DFT results

KSnAs (space group P63mc) was studied in DFT (LDA), where its formation energy per atom equals -0.42 eV atom⁻¹.